{"formula": "CaGa2O4", "sg": "Pna21", "case": "electrons", "xc": "HSE06+SOC", "S (600 K, doping 1e+18 cm⁻³) [μV K⁻¹]": -457, "S (600 K, doping 1e+19 cm⁻³) [μV K⁻¹]": -263, "S (600 K, doping 1e+20 cm⁻³) [μV K⁻¹]": -100}
{"formula": "Hg2CdO2(SO4)", "sg": "P-1", "case": "electrons", "xc": "HSE06+SOC", "S (600 K, doping 1e+18 cm⁻³) [μV K⁻¹]": -494, "S (600 K, doping 1e+19 cm⁻³) [μV K⁻¹]": -299, "S (600 K, doping 1e+20 cm⁻³) [μV K⁻¹]": -125}
{"formula": "laurionite-type barium hydroxide iodide", "case": "valence-band holes", "xc": "HSE06+SOC", "S (600 K, doping 1e+18 cm⁻³) [μV K⁻¹]": 704, "S (600 K, doping 1e+19 cm⁻³) [μV K⁻¹]": 506, "S (600 K, doping 1e+20 cm⁻³) [μV K⁻¹]": 316, "S (600 K, doping 1e+21 cm⁻³) [μV K⁻¹]": 159}
{"formula": "USb2O6", "sg": "C2/m", "case": "holes", "xc": "HSE06+SOC", "S (600 K, doping 1e+18 cm⁻³) [μV K⁻¹]": 576, "S (600 K, doping 1e+19 cm⁻³) [μV K⁻¹]": 379, "S (600 K, doping 1e+20 cm⁻³) [μV K⁻¹]": 192, "S (600 K, doping 1e+21 cm⁻³) [μV K⁻¹]": 60}
{"formula": "Ca2Ni3O8 (calcium nickel oxide)", "sg": "C2/m", "case": "n-type conduction", "xc": "r2SCAN+U+SOC", "remark": "The undoped crystal's own electrons and holes change the coefficient by 10 μV/K or more up to 10¹⁹ per cm³ at 900 K, and the second set's often at heavier doping and lower temperature too. Those values hang on the gap, and on giving electrons and holes the same relaxation time. HSE06 gives these bands a gap of 2.47 eV", "S (600 K, doping 1e+18 cm⁻³) [μV K⁻¹]": -764, "S (600 K, doping 1e+19 cm⁻³) [μV K⁻¹]": -566, "S (600 K, doping 1e+20 cm⁻³) [μV K⁻¹]": -368, "S (600 K, doping 1e+21 cm⁻³) [μV K⁻¹]": -173}
{"formula": "α-cristobalite germania", "sg": "P41212", "case": "n-type conduction", "xc": "r2SCAN+SOC", "S (600 K, doping 1e+18 cm⁻³) [μV K⁻¹]": -481, "S (600 K, doping 1e+19 cm⁻³) [μV K⁻¹]": -286, "S (600 K, doping 1e+20 cm⁻³) [μV K⁻¹]": -115}
{"formula": "orthorhombic germanium selenide", "case": "valence-band holes", "xc": "r2SCAN+SOC", "remark": "The undoped crystal's own electrons and holes change the coefficient by 10 μV/K or more up to 10¹⁸ per cm³ at 900 K, and the second set's often at heavier doping and lower temperature too. Those values hang on the gap, and on giving electrons and holes the same relaxation time. r2SCAN usually makes a gap too narrow. HSE06 gives these bands a gap of 1.34 eV", "S (600 K, doping 1e+18 cm⁻³) [μV K⁻¹]": 653, "S (600 K, doping 1e+19 cm⁻³) [μV K⁻¹]": 456, "S (600 K, doping 1e+20 cm⁻³) [μV K⁻¹]": 264, "S (600 K, doping 1e+21 cm⁻³) [μV K⁻¹]": 102}
{"formula": "LiGaSi2O6", "sg": "C2/c", "case": "holes", "xc": "HSE06+SOC", "S (600 K, doping 1e+18 cm⁻³) [μV K⁻¹]": 792, "S (600 K, doping 1e+19 cm⁻³) [μV K⁻¹]": 594, "S (600 K, doping 1e+20 cm⁻³) [μV K⁻¹]": 396, "S (600 K, doping 1e+21 cm⁻³) [μV K⁻¹]": 200}
{"formula": "InAlSe2", "sg": "C2/c", "case": "electrons", "xc": "r2SCAN+SOC", "remark": "The undoped crystal's own electrons and holes change the coefficient by 10 μV/K or more up to 10¹⁸ per cm³ at 600 K and up to 10¹⁹ at 900 K, and the second set's often at heavier doping and lower temperature too. Those values hang on the gap, and on giving electrons and holes the same relaxation time. r2SCAN usually makes a gap too narrow. HSE06 gives these bands a gap of 0.56 eV", "S (600 K, doping 1e+18 cm⁻³) [μV K⁻¹]": -280, "S (600 K, doping 1e+19 cm⁻³) [μV K⁻¹]": -238, "S (600 K, doping 1e+20 cm⁻³) [μV K⁻¹]": -94}
{"formula": "AgBi2CuO2Se2", "sg": "P-4m2", "case": "holes", "xc": "HSE06+SOC", "S (600 K, doping 1e+18 cm⁻³) [μV K⁻¹]": 705, "S (600 K, doping 1e+19 cm⁻³) [μV K⁻¹]": 509, "S (600 K, doping 1e+20 cm⁻³) [μV K⁻¹]": 316, "S (600 K, doping 1e+21 cm⁻³) [μV K⁻¹]": 146}
{"formula": "BaSc2Se4O12", "sg": "P-1", "case": "valence-band holes", "xc": "r2SCAN+SOC", "S (600 K, doping 1e+18 cm⁻³) [μV K⁻¹]": 717, "S (600 K, doping 1e+19 cm⁻³) [μV K⁻¹]": 518, "S (600 K, doping 1e+20 cm⁻³) [μV K⁻¹]": 322, "S (600 K, doping 1e+21 cm⁻³) [μV K⁻¹]": 135}
{"formula": "post-perovskite magnesium metagermanate", "case": "valence-band holes", "xc": "r2SCAN+SOC", "S (600 K, doping 1e+18 cm⁻³) [μV K⁻¹]": 831, "S (600 K, doping 1e+19 cm⁻³) [μV K⁻¹]": 633, "S (600 K, doping 1e+20 cm⁻³) [μV K⁻¹]": 436, "S (600 K, doping 1e+21 cm⁻³) [μV K⁻¹]": 249}